DFT results

## YIrAgAl5 in C2/m, +2% uniaxial strain parallel to [010]
r2SCAN results
longest distance from Ag to its first shell of neighbours: 2.766 Å
mean transverse strain: -0.649 %